When cubic ZrO2 (space group Fm-3m) is calculated with DFT-PBE, the unit cell volume is 134.0 Å³ and the number of atoms in the cell is 12.